Computed values

When Sc2Te3 (Fddd) is calculated with HSE, the computed minimum direct band gap is 0.399 eV.